rock salt strontium monosulfide (SrS) [No. 225], at 2 GPa by GGA-PBEsol -> coefficient of linear expansion at 300 K averaged over the three principal axes 11.20 10⁻⁶/K, mode-averaged Grüneisen parameter at T = 300 K 1.372, heat capacity C$_p$ at 300 K 47.64 J/(mol K), entropy (298.15 K) 65.60 J/(mol K); vs experiment: SrS (Fm-3m) at ambient pressure: heat capacity 49 J/(mol K), standard entropy 71.13 J/(mol K) (298 K); SrS (rock salt, Fm-3m) at ambient pressure: linear thermal expansion coefficient 14 10⁻⁶/K (298 K)
NaCl-type sodium iodide (NaI), at 1.5 GPa by GGA-PBEsol -> coefficient of linear expansion at 300 K averaged over the three principal axes 28.58 10⁻⁶/K, mode-averaged Grüneisen parameter at T = 300 K 1.578, heat capacity C$_p$ at 300 K 50.60 J/(mol K), entropy (298.15 K) 91.42 J/(mol K); vs experiment: NaI (Fm-3m) at ambient pressure: heat capacity 54.4 J/(mol K) (289 to 372 K), standard entropy 98.53 J/(mol K) (298 K); NaI (NaCl structure, Fm-3m) at ambient pressure: Grüneisen parameter 1.66 (298 K, thermodynamic); NaI (NaCl type, Fm-3m) at ambient pressure: linear thermal expansion coefficient 47 10⁻⁶/K